Calculated properties

LiZr2Sb3 (P-4m2) was studied in r²SCAN+rVV10, where its G equals 41 GPa and its E-modulus equals 106 GPa.
Ho3CuSiSe7 (P63) was studied in derived from HSE06, and from the study of doping limits (r²SCAN, against HSE06's band edges), where its width of the Fermi-level window between the doping limits equals 1.26 eV.
Within DFT (LDA), AuCu2In (P4/mmm) is found to have a ΔEf of -0.07 eV/atom.
Within DFT-r2SCAN, K3MnSc2S6 (C2/m) is found to have a volume of 22.5 Å³ per atom.
Ba3Te2Se (Immm) was studied in r²SCAN+rVV10, where its second-order elastic constant C44 equals 12.9 GPa, its second-order elastic constant C55 equals 36.6 GPa and its second-order elastic constant C66 equals 13.1 GPa.
La4Y3ScS8 (R-3m) was studied in DFT-r2SCAN, where its nearest-neighbour Sc–S distance equals 2.69 Å, its nearest-neighbour Y–S distance equals 2.75 Å and its nearest-neighbour La–S distance equals 2.92 Å.
Within DFT-r2SCAN, Y3Mg3Pd2Zn (P-62m) is found to have a Vzz(Pd) of 8.15 ×10²¹ V/m², an asymmetry parameter of the electric field gradient at Pd of 0.00, a Pd NQCC (absolute value) of 130 MHz, a highest-frequency Pd NQR line of 39.0 MHz, a Vzz(Zn) of 0.76 ×10²¹ V/m² and an asymmetry parameter of the electric field gradient at Zn of 0.00.
KCo2As2 (I4/mmm) was studied in DFT-r2SCAN, where its unscreened plasma energy of the conduction electrons equals 3.14 eV, its minimum Drude plasma frequency over polarization directions equals 1.49 eV, its lowest plasmon excitation energy equals 11.55 eV, its plasmonic FOM (−Re ε/Im ε) at 633 nm equals 0.17, its solar absorptance of an opaque sample equals 57 % and its daylight transmission at 10 nm thickness equals 42 %.
An oxygen substitutional on tellurium (O_{Te}) in BiSiTe3 (R-3) was studied in r²SCAN+rVV10 with HSE06 band edges, where its trap level Et − Ev (0/−) equals 1.14 eV and its trap depth Ec − Et (0/−) equals 0.10 eV.
ZrCu2Zn (F-43m) was studied in DFT-r2SCAN, where its ε2^inter(3 eV) equals 14 and its ε2^inter(5 eV) equals 12.
Within DFT-r2SCAN, SrPdWO6 (P312) (at 300 K) is found to have a κL,a of 5.4 W/mK, a lattice contribution to the b-axis thermal conductivity of 5.4 W/mK and a c-axis lattice thermal conductivity of 3.0 W/mK.
Eu2Nb2O7 (C2/m) was studied in r²SCAN shifted to the HSE06 gap, where its optical absorption edge at 10 μm⁻¹ (direct transitions only) equals 1.35 eV and its ideal solar cell efficiency η (thickness L = 0.5 μm, direct absorption) equals 30.1 %.
Nb4Zn2C (Fd-3m) was studied in DFT-r2SCAN, where its unscreened plasma energy of the conduction electrons equals 2.12 eV, its lowest plasmon excitation energy equals 19.51 eV, its plasmonic FOM (−Re ε/Im ε) at 633 nm equals 0.04, its solar absorptance of an opaque sample equals 41 %, its daylight transmission at 10 nm thickness equals 19 % and its absorptive part ε2 of the interband dielectric function averaged from 800 to 2500 nm equals 43.
AlAsS3 (C2/m) was studied in r²SCAN+SOC, where its spin-splitting energy ΔE (VB) equals 0.00 meV, its valence-band spin-splitting coefficient α equals 0.00 eV Å, its conduction band spin-splitting energy equals 0.00 meV and its spin-splitting parameter α of the conduction band equals 0.00 eV Å.
Within r²SCAN+SOC, Nb3CrMn2 (P4/mmm) is found to have a μ_orb of Cr (spins ∥ c) of -0.007 μ_B, a Cr orbital magnetic moment (spin quantization axis along a) of -0.005 μ_B and a Mn orbital magnetic moment (spin quantization axis along a) of 0.006 μ_B.
In2Ga2AlP5 (R3m) was studied in DFT-PBEsol (remark: without LO-TO splitting), where its highest optical phonon frequency at Γ equals 437 cm^-1.